Computed values

| formula | space group | case | functional | remark | result |
|---|---|---|---|---|---|
| CoNi2InSb (cobalt nickel indium antimonide) | P3m1, #156 | constrained to the PdNi2InSb lattice | DFT-PBEsol | - | bulk modulus 103 GPa |
| BaPtTeO6 | P312, #149 | - | DFT-r2SCAN | - | distance to the next valence band 0.09 eV |
| YTa2NbO6 | Cmcm | (001) surface | G₀W₀@r2SCAN, with the vacuum from r2SCAN | - | surface ionisation energy by G0W0 3.35 eV; surface electron affinity by G0W0 1.14 eV |
| ScAgGa intermetallic | P-6m2, #187 | - | AM05 | - | energy of formation -0.48 eV/atom |
| HfAl2Si (hafnium aluminum silicide) | I-4m2, #119 | - | the learned potential PET-MAD, at its own relaxed structure and not DFT's | - | volume in a learned potential, at its own relaxed structure 16.12 Å³ per atom; formation energy in a learned potential, at its own relaxed structures -0.387 eV per atom; energy above rivals in a learned potential, at its own relaxed structures 46 meV per atom |
| Au2Ni3Sn2 intermetallic | R-3m, #166 | - | DFT-HSE06 | - | density of states within about 0.2 eV of the Fermi level 0.338 states/eV per atom |
| Ca2Pt3CuAl4 | P-4m2 | neutral Ca-on-Pt antisite (5-fold site), 30-atom cell, from the pure elements | DFT-HSE06 | doubtful: it includes the strain energy of another functional's geometry | defect formation energy 4.54 eV |
| hexagonal BaAgP(0001) on wurtzite-stannite Cu2HgSiSe4(010) | - | - | r2SCAN+rVV10 | - | work of separation 0.66 J/m²; shortest distance across 3.21 Å; interface dipole -2.94 eV |
| Rb2KOsO4 (rubidium potassium osmium oxide) | I4/mmm, #139 | - | DFT-HSE06 | - | sizes of the largest moments within atomic spheres (Os) 0.34 μB; sizes of the largest moments within atomic spheres (O) 0.22 μB |
| SrMg6Zn6 intermetallic | Immm, #71 | - | DFT-r2SCAN | - | phonon energy below which half of the resistivity at 77 K lies 12 meV |
| Ti2Mn2CoRhGe2 | P-4m2, #115 | - | DFT-r2SCAN | - | calculated least direct gap 0.16 eV |
| Zn2GeSiP4 | I-4, #82 | - | DFT-r2SCAN | - | powder d 57.0 pm/V; largest d with pump and harmonic polarised alike 77.9 pm/V; Miller ratio 0.077 pm/V |
| Zn2TeSe | R3m, #160 | electrons as charge carriers | r2SCAN+SOC | - | Seebeck coefficient at 600 K (doping 1e+18 per cm³) -330 μV/K; Seebeck coefficient at 600 K (doping 1e+19 per cm³) -152 μV/K; Seebeck coefficient at 600 K (doping 1e+20 per cm³) -50 μV/K |
| Co2MnO6 (cobalt manganese oxide) | Cmce, #64 | - | DFT-HSE06 | - | calculated least direct gap 2.46 eV |
| Li4HfTiO6 | C2 | - | r2SCAN shifted to the HSE06 gap | - | refractive index at 589 nm (perpendicular to the ab plane) 1.94; refractive index at 589 nm (along b) 2.03; refractive index at 589 nm (along a) 2.04 |
| K3TeSeSBr | Pm | - | DFT-r2SCAN | - | bulk modulus 16 GPa |
| Hf2SnPtS8 | P3m1 | - | DFT-r2SCAN | - | calculated smallest direct gap 1.708 eV |
| Ba2LaAsO6 | Fm-3m, #225 | - | DFT-r2SCAN | - | electrons per atom (filled shells, Ba 5p) 5.9; band centre from the valence band top (filled shells, Ba 5p) -10.98 eV; electrons per atom (filled shells, La 5d) 1.5; band centre from the valence band top (filled shells, La 5d) -2.77 eV; electrons per atom (filled shells, La 4f) 0.3; band centre from the valence band top (filled shells, La 4f) -1.59 eV |
| C11H19ClNNbOSi | P-1, #2 | - | r2SCAN+rVV10 | - | energy of formation -0.32 eV/atom |
| LaInS3 | Pnma | Sn on In's site, in the growth that favours it most | r2SCAN with HSE06 band edges | - | formation energy with Fermi level at valence band top (charge +1) -0.89 eV; formation energy with Fermi level at valence band top (charge -1) 2.04 eV |
| dolomite-type BaTi(BO3)2 | - | - | DFT-r2SCAN | - | bulk modulus 106 GPa |
| TiAu6Zn | P4/mmm | - | DFT-HSE06 | doubtful: it relaxed to a cell whose proportions differ from the given one's by over 8% | density of states within about 0.2 eV of the Fermi level 0.420 states/eV per atom; spin polarisation near the Fermi level 20.52 %; largest spin moment on one atom 1.402 μB |
| Sr11Ca4 | P42/mnm | - | DFT-r2SCAN | - | cohesive energy 1.82 eV/atom; density 2.32 g/cm³ |
| amorphous lanthanum-oxygen (40 at.% La and 60 at.% O) | - | Ir replacing La | DFT-HSE06 | this method failed its lab check; a learned potential made the glass | standard deviation over sites of the transition level above valence band (+2/+1) 0.30 eV; standard deviation over sites of the transition level above valence band (+1/0) 0.26 eV; standard deviation over sites of the transition level above valence band (0/-1) 0.19 eV; standard deviation over sites of the transition level above valence band (-1/-2) 0.34 eV; standard deviation over sites of the transition level above valence band (+2/0) 0.14 eV |